DFT results

| Formula | Symmetry | Method | Fraction of the CBM spin texture along a single axis (HSE06) [%] | HSE06 spin splitting at the conduction band minimum [meV] | HSE06+SOC band gap [eV] | Uniaxial share of the spin texture around the valence band maximum, calculated with HSE06 [%] | HSE06 spin splitting at the valence band maximum [meV] | HSE06 linear spin-splitting constant α_VBM [eV Å] |
|---|---|---|---|---|---|---|---|---|
| TlBiO2 | R3m | HSE06 with spin-orbit coupling | 95 | 32 | 0.28 | 96 | 40 | 1.50 |